Computed values

DFT-r2SCAN predicts that Sr2Ba3Si2N6 (No. 15) has a vibrational entropy (50 K) of 38 J/(mol K), a vibrational entropy (100 K) of 108 J/(mol K), a vibrational entropy (200 K) of 228 J/(mol K), a vibrational entropy (298 K) of 321 J/(mol K), a vibrational entropy (600 K) of 516 J/(mol K) and a vibrational entropy (1000 K) of 675 J/(mol K). In the lab, Sc2S3 (Fddd) shows a standard entropy of 29.5 cal/(mol K) (298 K). DFT-r2SCAN predicts that Sc2S3 (No. 15) has a vibrational entropy (50 K) of 7.0 J/(mol K), a vibrational entropy (100 K) of 32.5 J/(mol K), a vibrational entropy (200 K) of 88.5 J/(mol K), a vibrational entropy (298 K) of 131.0 J/(mol K), a vibrational entropy (600 K) of 213.0 J/(mol K) and a vibrational entropy (1000 K) of 276.0 J/(mol K). DFT-r2SCAN predicts that ZnCaOS (No. 62) has a vibrational entropy (50 K) of 7.2 J/(mol K), a vibrational entropy (100 K) of 28.0 J/(mol K), a vibrational entropy (200 K) of 69.6 J/(mol K), a vibrational entropy (298 K) of 102.0 J/(mol K), a vibrational entropy (600 K) of 166.4 J/(mol K) and a vibrational entropy (1000 K) of 216.0 J/(mol K). DFT-r2SCAN gives double perovskite InSr2SbO6 a vibrational entropy (50 K) of 15 J/(mol K), a vibrational entropy (100 K) of 61 J/(mol K), a vibrational entropy (200 K) of 152 J/(mol K), a vibrational entropy (298 K) of 226 J/(mol K), a vibrational entropy (600 K) of 381 J/(mol K) and a vibrational entropy (1000 K) of 503 J/(mol K). DFT-r2SCAN predicts that FeNiS4 (No. 14) has a vibrational entropy (50 K) of 3.0 J/(mol K), a vibrational entropy (100 K) of 22.2 J/(mol K), a vibrational entropy (200 K) of 76.8 J/(mol K), a vibrational entropy (298 K) of 123.6 J/(mol K), a vibrational entropy (600 K) of 219.0 J/(mol K) and a vibrational entropy (1000 K) of 293.4 J/(mol K). r2SCAN+U gives Fe2BaO4 (No. 36) a vibrational entropy (50 K) of 16.1 J/(mol K), a vibrational entropy (100 K) of 51.1 J/(mol K), a vibrational entropy (200 K) of 115.5 J/(mol K), a vibrational entropy (298 K) of 165.9 J/(mol K), a vibrational entropy (600 K) of 273.0 J/(mol K) and a vibrational entropy (1000 K) of 358.4 J/(mol K). DFT-r2SCAN gives SmNbO4 (C2/c) a vibrational entropy (50 K) of 7.8 J/(mol K), a vibrational entropy (100 K) of 30.6 J/(mol K), a vibrational entropy (200 K) of 79.8 J/(mol K), a vibrational entropy (298 K) of 121.2 J/(mol K), a vibrational entropy (600 K) of 210.6 J/(mol K) and a vibrational entropy (1000 K) of 283.2 J/(mol K). DFT-r2SCAN gives CuLaS2 (No. 14) a vibrational entropy (50 K) of 16.0 J/(mol K), a vibrational entropy (100 K) of 48.0 J/(mol K), a vibrational entropy (200 K) of 100.4 J/(mol K), a vibrational entropy (298 K) of 136.4 J/(mol K), a vibrational entropy (600 K) of 204.0 J/(mol K) and a vibrational entropy (1000 K) of 254.4 J/(mol K). r2SCAN+U predicts that TiBaF5 (No. 15) has a vibrational entropy (50 K) of 28.7 J/(mol K), a vibrational entropy (100 K) of 74.2 J/(mol K), a vibrational entropy (200 K) of 151.9 J/(mol K), a vibrational entropy (298 K) of 209.3 J/(mol K), a vibrational entropy (600 K) of 322.0 J/(mol K) and a vibrational entropy (1000 K) of 409.5 J/(mol K). r2SCAN+rVV10 predicts that PdAs2F12 (No. 2) has a vibrational entropy (50 K) of 42 J/(mol K), a vibrational entropy (100 K) of 110 J/(mol K), a vibrational entropy (200 K) of 236 J/(mol K), a vibrational entropy (298 K) of 340 J/(mol K), a vibrational entropy (600 K) of 566 J/(mol K) and a vibrational entropy (1000 K) of 748 J/(mol K). r2SCAN+U predicts that Sr3CrB3O9 (No. 148) has a vibrational entropy (50 K) of 14 J/(mol K), a vibrational entropy (100 K) of 66 J/(mol K), a vibrational entropy (200 K) of 179 J/(mol K), a vibrational entropy (298 K) of 274 J/(mol K), a vibrational entropy (600 K) of 490 J/(mol K) and a vibrational entropy (1000 K) of 675 J/(mol K). DFT-r2SCAN predicts that AlLaCaO4 (No. 107) has a vibrational entropy (50 K) of 6.3 J/(mol K), a vibrational entropy (100 K) of 31.5 J/(mol K), a vibrational entropy (200 K) of 88.2 J/(mol K), a vibrational entropy (298 K) of 137.9 J/(mol K), a vibrational entropy (600 K) of 243.6 J/(mol K) and a vibrational entropy (1000 K) of 329.0 J/(mol K). In experiments on SnF4 (I4/mmm), the standard entropy is 115 J/(mol K) (298.15 K). r2SCAN+rVV10 gives SnF4 (I4/mmm) a vibrational entropy (50 K) of 9.5 J/(mol K), a vibrational entropy (100 K) of 36.0 J/(mol K), a vibrational entropy (200 K) of 85.5 J/(mol K), a vibrational entropy (298 K) of 124.0 J/(mol K), a vibrational entropy (600 K) of 202.0 J/(mol K) and a vibrational entropy (1000 K) of 263.5 J/(mol K). r2SCAN+U gives NiCuF6 (No. 148) a vibrational entropy (50 K) of 8.0 J/(mol K), a vibrational entropy (100 K) of 36.8 J/(mol K), a vibrational entropy (200 K) of 107.2 J/(mol K), a vibrational entropy (298 K) of 166.4 J/(mol K), a vibrational entropy (600 K) of 291.2 J/(mol K) and a vibrational entropy (1000 K) of 389.6 J/(mol K). In experiments on Sr2Bi2O5 (phase not stated), the standard entropy is 261.2 J/(mol K) (298.15 K, low-temperature heat capacity). DFT-r2SCAN gives Sr2Bi2O5 (P21/c) a vibrational entropy (50 K) of 33.3 J/(mol K), a vibrational entropy (100 K) of 91.8 J/(mol K), a vibrational entropy (200 K) of 190.8 J/(mol K), a vibrational entropy (298 K) of 263.7 J/(mol K), a vibrational entropy (600 K) of 408.6 J/(mol K) and a vibrational entropy (1000 K) of 520.2 J/(mol K). r2SCAN+rVV10 gives defect chalcopyrite Ga2HgTe4 a vibrational entropy (50 K) of 63.7 J/(mol K), a vibrational entropy (100 K) of 141.4 J/(mol K), a vibrational entropy (200 K) of 245.7 J/(mol K), a vibrational entropy (298 K) of 312.2 J/(mol K), a vibrational entropy (600 K) of 431.9 J/(mol K) and a vibrational entropy (1000 K) of 520.8 J/(mol K). DFT-r2SCAN predicts that Ga3Cs (No. 119) has a vibrational entropy (50 K) of 27.6 J/(mol K), a vibrational entropy (100 K) of 71.2 J/(mol K), a vibrational entropy (200 K) of 131.2 J/(mol K), a vibrational entropy (298 K) of 169.2 J/(mol K), a vibrational entropy (600 K) of 237.6 J/(mol K) and a vibrational entropy (1000 K) of 288.4 J/(mol K). r2SCAN+rVV10 predicts that MgCdTe2 (R3m) has a vibrational entropy (50 K) of 35.2 J/(mol K), a vibrational entropy (100 K) of 76.0 J/(mol K), a vibrational entropy (200 K) of 133.6 J/(mol K), a vibrational entropy (298 K) of 170.8 J/(mol K), a vibrational entropy (600 K) of 239.2 J/(mol K) and a vibrational entropy (1000 K) of 289.6 J/(mol K). Measurements on Pr2O3 (P-3m1) find a standard entropy of 37.9 cal/(mol K) (La2O3 type, 298 K). DFT-r2SCAN gives A-type Pr2O3 a vibrational entropy (50 K) of 10.5 J/(mol K), a vibrational entropy (100 K) of 35.5 J/(mol K), a vibrational entropy (200 K) of 84.5 J/(mol K), a vibrational entropy (298 K) of 123.5 J/(mol K), a vibrational entropy (600 K) of 202.5 J/(mol K) and a vibrational entropy (1000 K) of 264.5 J/(mol K). DFT-r2SCAN predicts that Ba5B4O10F2 (No. 15) has a vibrational entropy (50 K) of 59 J/(mol K), a vibrational entropy (100 K) of 172 J/(mol K), a vibrational entropy (200 K) of 359 J/(mol K), a vibrational entropy (298 K) of 498 J/(mol K), a vibrational entropy (600 K) of 790 J/(mol K) and a vibrational entropy (1000 K) of 1035 J/(mol K). DFT-r2SCAN predicts that Mg3Rb4H10 (No. 64) has a vibrational entropy (50 K) of 53 J/(mol K), a vibrational entropy (100 K) of 126 J/(mol K), a vibrational entropy (200 K) of 238 J/(mol K), a vibrational entropy (298 K) of 326 J/(mol K), a vibrational entropy (600 K) of 539 J/(mol K) and a vibrational entropy (1000 K) of 731 J/(mol K). DFT-r2SCAN predicts that PtBaO3 (No. 186) has a vibrational entropy (50 K) of 15.5 J/(mol K), a vibrational entropy (100 K) of 41.5 J/(mol K), a vibrational entropy (200 K) of 85.5 J/(mol K), a vibrational entropy (298 K) of 121.5 J/(mol K), a vibrational entropy (600 K) of 198.0 J/(mol K) and a vibrational entropy (1000 K) of 259.0 J/(mol K). Experiment gives AlF3 (R-3c) a standard entropy of 66.44 J/(mol K) (298 K). DFT-r2SCAN predicts that α-AlF3 has a vibrational entropy (50 K) of 2.0 J/(mol K), a vibrational entropy (100 K) of 11.6 J/(mol K), a vibrational entropy (200 K) of 39.2 J/(mol K), a vibrational entropy (298 K) of 65.6 J/(mol K), a vibrational entropy (600 K) of 124.4 J/(mol K) and a vibrational entropy (1000 K) of 172.4 J/(mol K). DFT-r2SCAN predicts that ordered Sr0.5Ca0.5TiO3 (No. 26) has a vibrational entropy (50 K) of 5.0 J/(mol K), a vibrational entropy (100 K) of 23.0 J/(mol K), a vibrational entropy (200 K) of 64.5 J/(mol K), a vibrational entropy (298 K) of 100.5 J/(mol K), a vibrational entropy (600 K) of 176.5 J/(mol K) and a vibrational entropy (1000 K) of 237.5 J/(mol K). DFT-r2SCAN gives MnSrOSe (No. 11) a vibrational entropy (50 K) of 16.8 J/(mol K), a vibrational entropy (100 K) of 47.2 J/(mol K), a vibrational entropy (200 K) of 96.0 J/(mol K), a vibrational entropy (298 K) of 130.4 J/(mol K), a vibrational entropy (600 K) of 196.0 J/(mol K) and a vibrational entropy (1000 K) of 246.0 J/(mol K). r2SCAN+U predicts that Zn2CoWO6 (R3) has a vibrational entropy (50 K) of 18 J/(mol K), a vibrational entropy (100 K) of 59 J/(mol K), a vibrational entropy (200 K) of 144 J/(mol K), a vibrational entropy (298 K) of 214 J/(mol K), a vibrational entropy (600 K) of 366 J/(mol K) and a vibrational entropy (1000 K) of 487 J/(mol K). r2SCAN+rVV10 predicts that vacancy-ordered double perovskite Cs2TeI6 has a vibrational entropy (50 K) of 158.4 J/(mol K), a vibrational entropy (100 K) of 288.9 J/(mol K), a vibrational entropy (200 K) of 436.5 J/(mol K), a vibrational entropy (298 K) of 524.7 J/(mol K), a vibrational entropy (600 K) of 680.4 J/(mol K) and a vibrational entropy (1000 K) of 794.7 J/(mol K). r2SCAN+U gives FeB2O4 (No. 2) a vibrational entropy (50 K) of 2.1 J/(mol K), a vibrational entropy (100 K) of 12.6 J/(mol K), a vibrational entropy (200 K) of 43.4 J/(mol K), a vibrational entropy (298 K) of 75.6 J/(mol K), a vibrational entropy (600 K) of 160.3 J/(mol K) and a vibrational entropy (1000 K) of 239.4 J/(mol K). DFT-r2SCAN gives ordered BeTe0.5S0.5 (No. 122) a vibrational entropy (50 K) of 3.0 J/(mol K), a vibrational entropy (100 K) of 10.8 J/(mol K), a vibrational entropy (200 K) of 27.2 J/(mol K), a vibrational entropy (298 K) of 41.4 J/(mol K), a vibrational entropy (600 K) of 71.8 J/(mol K) and a vibrational entropy (1000 K) of 96.2 J/(mol K). r2SCAN+U predicts that Ca2CoB2O6 (No. 12) has a vibrational entropy (50 K) of 9 J/(mol K), a vibrational entropy (100 K) of 43 J/(mol K), a vibrational entropy (200 K) of 123 J/(mol K), a vibrational entropy (298 K) of 190 J/(mol K), a vibrational entropy (600 K) of 340 J/(mol K) and a vibrational entropy (1000 K) of 468 J/(mol K). DFT-r2SCAN predicts that Ru3Ti2As2 (No. 160) has a vibrational entropy (50 K) of 9.1 J/(mol K), a vibrational entropy (100 K) of 49.0 J/(mol K), a vibrational entropy (200 K) of 133.0 J/(mol K), a vibrational entropy (298 K) of 194.6 J/(mol K), a vibrational entropy (600 K) of 311.5 J/(mol K) and a vibrational entropy (1000 K) of 399.0 J/(mol K). r2SCAN+rVV10 gives Mo3BaTe3 (No. 176) a vibrational entropy (50 K) of 35.0 J/(mol K), a vibrational entropy (100 K) of 100.8 J/(mol K), a vibrational entropy (200 K) of 199.5 J/(mol K), a vibrational entropy (298 K) of 264.6 J/(mol K), a vibrational entropy (600 K) of 383.6 J/(mol K) and a vibrational entropy (1000 K) of 472.5 J/(mol K).